DFT results

Cs3SbS4 (space group Pnma)
functional: r²SCAN+rVV10
isochoric heat capacity CV at T = 50 K: 100.8 J/(mol K)
isochoric heat capacity CV at T = 100 K: 144.8 J/(mol K)
isochoric heat capacity CV at T = 200 K: 177.6 J/(mol K)
isochoric heat capacity CV at T = 298 K: 188.0 J/(mol K)
isochoric heat capacity CV at T = 600 K: 196.8 J/(mol K)
isochoric heat capacity CV at T = 1000 K: 198.4 J/(mol K)